First-principles data

Compound; Case; Theory; E(d = 3.87 Å) − E(nearest pair) for q = -2 (lowest found) [eV]; E(d = 4.24 Å) − E(nearest pair) for q = -2 (lowest found) [eV]; E(d = 4.27 Å) − E(nearest pair) for q = -2 (lowest found) [eV]
anatase (TiO2); N_O-Y_Ti associate; DFT (r2SCAN); -0.36; -0.38; -0.37